Computed values

15R-ZnS (R3m), P on S's site, site 3a at 0 0 0.32
functional: r2SCAN with HSE06 band edges
remark: further charges may be stable
acceptor ionization energy (0/-1): 1.07 eV
(0/-1) level's depth below the conduction band minimum: 2.35 eV
measured: ZnS (phase not stated): defect level above the valence band 550 meV (for P, acceptor)

monoclinic gallium(III) oxide, substitutional Mg on the Ga site, 4i position, fractional coordinates 0.34, 0, 0.19
functional: r2SCAN with HSE06 band edges
remark: further charges may be stable
acceptor ionization energy (0/-1): 1.28 eV
(0/-1) level's depth below the conduction band minimum: 2.90 eV
measured: Ga2O3 (β, C2/m): defect level above the valence band 1.05 eV (for Mg, acceptor, peak specific to Mg doping, approximate, PICTS)

kesterite CZTS, Sn-on-Zn antisite
functional: r2SCAN with HSE06 band edges
remark: further charges may be stable
(+2/+1) level relative to the valence band maximum: 0.62 eV
(+2/+1) level's depth below the conduction band minimum: 0.68 eV
(+1/0) level relative to the valence band maximum: 0.89 eV
donor ionization energy (+1/0): 0.42 eV

GaCuSr2O3S (P4/nmm), substitutional Li on the Sr site, Wyckoff site 2c, atomic coordinates 0.25, 0.25, 0.18
functional: r2SCAN with HSE06 band edges
acceptor ionization energy (0/-1): 0.10 eV
(0/-1) level's depth below the conduction band minimum: 1.96 eV